According to r²SCAN+U, FrMnAlF6 (Imma) has an aluminum electric field gradient (Vzz) of 1.46 ×10²¹ V/m², a (Vxx − Vyy)/Vzz at the Al site of 0.05, a size of the Al NMR quadrupolar coupling CQ of 5.17 MHz and a highest ν_NQR(Al) of 1.55 MHz.

According to r2SCAN meta-GGA, PtMg4La (#51) has a lanthanum electric field gradient (Vzz) of 6.14 ×10²¹ V/m², a size of the La NMR quadrupolar coupling CQ of 30.6 MHz and a highest ν_NQR(La) of 6.55 MHz.

According to r2SCAN meta-GGA, LaNiSi (P213) has a lanthanum electric field gradient (Vzz) of -2.85 ×10²¹ V/m², a (Vxx − Vyy)/Vzz at the La site of 0.00, a size of the La NMR quadrupolar coupling CQ of 14.2 MHz, a highest ν_NQR(La) of 3.04 MHz, a nickel electric field gradient (Vzz) of 2.26 ×10²¹ V/m² and a (Vxx − Vyy)/Vzz at the Ni site of 0.00.

At the r²SCAN+U level, orthorhombic Ta2CuO6 (#47) shows a tantalum electric field gradient (Vzz) of 13.7 ×10²¹ V/m², a (Vxx − Vyy)/Vzz at the Ta site of 0.01, a size of the Ta NMR quadrupolar coupling CQ of 1051 MHz and a highest ν_NQR(Ta) of 225 MHz.

At the r2SCAN meta-GGA level, GaMgCa (#62) shows a calcium electric field gradient (Vzz) of 1.13 ×10²¹ V/m², a (Vxx − Vyy)/Vzz at the Ca site of 0.27, a size of the Ca NMR quadrupolar coupling CQ of 1.11 MHz, a highest ν_NQR(Ca) of 0.236 MHz, a magnesium electric field gradient (Vzz) of 0.48 ×10²¹ V/m² and a (Vxx − Vyy)/Vzz at the Mg site of 0.53.

According to r²SCAN+rVV10, ZrScSb2 (#166) has a scandium electric field gradient (Vzz) of 0.43 ×10²¹ V/m², a (Vxx − Vyy)/Vzz at the Sc site of 0.00, a size of the Sc NMR quadrupolar coupling CQ of 2.26 MHz, a highest ν_NQR(Sc) of 0.485 MHz, a zirconium electric field gradient (Vzz) of -1.39 ×10²¹ V/m² and a (Vxx − Vyy)/Vzz at the Zr site of 0.00.

At the r2SCAN meta-GGA level, IrMg3La (#11) shows a lanthanum electric field gradient (Vzz) of 8.67 ×10²¹ V/m², a size of the La NMR quadrupolar coupling CQ of 43.2 MHz and a highest ν_NQR(La) of 8.96 MHz.

According to r2SCAN meta-GGA, MgBiF6 (#163) has a bismuth electric field gradient (Vzz) of -5.13 ×10²¹ V/m², a (Vxx − Vyy)/Vzz at the Bi site of 0.00, a size of the Bi NMR quadrupolar coupling CQ of 52.3 MHz, a highest ν_NQR(Bi) of 8.72 MHz, a magnesium electric field gradient (Vzz) of -0.36 ×10²¹ V/m² and a (Vxx − Vyy)/Vzz at the Mg site of 0.00.

According to r²SCAN+rVV10, TlSrInTe3 (Cmcm) has an indium electric field gradient (Vzz) of -9.34 ×10²¹ V/m², a (Vxx − Vyy)/Vzz at the In site of 0.56, a size of the In NMR quadrupolar coupling CQ of 174 MHz and a highest ν_NQR(In) of 28.3 MHz.

At the r2SCAN meta-GGA level, WCs2O4 (#62) shows a tungsten electric field gradient (Vzz) of 3.21 ×10²¹ V/m² and a (Vxx − Vyy)/Vzz at the W site of 0.57.

At the r2SCAN meta-GGA level, Pt5NiMg4 (#123) shows a nickel electric field gradient (Vzz) of 3.97 ×10²¹ V/m², a (Vxx − Vyy)/Vzz at the Ni site of 0.00, a size of the Ni NMR quadrupolar coupling CQ of 15.5 MHz and a highest ν_NQR(Ni) of 7.77 MHz.

According to r2SCAN meta-GGA, Ga2Sc5Ge (#140) has a gallium electric field gradient (Vzz) of 4.45 ×10²¹ V/m², a (Vxx − Vyy)/Vzz at the Ga site of 0.96, a size of the Ga NMR quadrupolar coupling CQ of 18.4 MHz, a highest ν_NQR(Ga) of 10.5 MHz, a germanium electric field gradient (Vzz) of 1.64 ×10²¹ V/m² and a (Vxx − Vyy)/Vzz at the Ge site of 0.00.